compound	symmetry	functional	direct absorption onset at α = 1 μm⁻¹ [eV]	calculated onset–gap separation (E_onset − E_gap) [eV]	direct absorption onset at α = 10 μm⁻¹ [eV]	direct optical absorption coefficient α at λ = 589 nm [per μm]	ideal PCE at 0.5 μm absorber thickness (direct transitions only) [%]
Li2CoGeS4	Pc, No. 7	r2SCAN shifted to the HSE06 gap	3.20	0.13	3.52	0.00	2.5